ZnNiScO4 (space group C2/c, #15) by r2SCAN+U -> rms displacement at 298 K (Zn, a) 0.076 Å, rms displacement at 298 K (Zn, b) 0.077 Å, rms displacement at 298 K (Zn, c) 0.070 Å, rms displacement at 298 K (Ni, a) 0.057 Å, rms displacement at 298 K (Ni, b) 0.058 Å, rms displacement at 298 K (Ni, c) 0.062 Å